{"compound": "SnTiO₄", "space_group": "P312, #149", "method": "SevenNet-0 (machine-learned potential)", "volume of the unit cell (Z = 2) [Å³]": 308.8}
{"compound": "FeB-type MnB", "space_group": "Pnma", "method": "AM05", "unit cell volume (8 atoms) [Å³]": 64.24}
{"compound": "K₂UMoO₆(IO₃)₂", "space_group": "P2₁/c, #14", "method": "DFT (r2SCAN)", "unit cell volume [Å³]": 1256, "number of atoms in the cell": 72}
{"compound": "4H-CdI₂", "method": "PBE+D3(BJ)", "cell volume [Å³]": 212.6, "number of atoms in the cell": 6}